According to PET-OMAD-S (machine-learned potential), CdGePAs (R3m, No. 160) has a unit cell volume (hexagonal axes) of 290.2 Å³ and a number of atoms in the cell of 12.

At the DFT (LDA) level, MgI₂ (P4/mmm, No. 123) shows a volume of the unit cell of 145.8 Å³, a number of atoms in the cell of 3 and a volume per atom of 48.60 Å³.

According to r2SCAN+rVV10, ZnInAlSnN₄ (P2₁, No. 4) has a unit-cell volume of 207.7 Å³, a number of formula units Z of 2 and a volume per atom of 12.98 Å³.

According to DFT-PBEsol, PrMnSi (P4/nmm, No. 129) has a cell volume of 108.0 Å³ and a number of formula units Z of 2.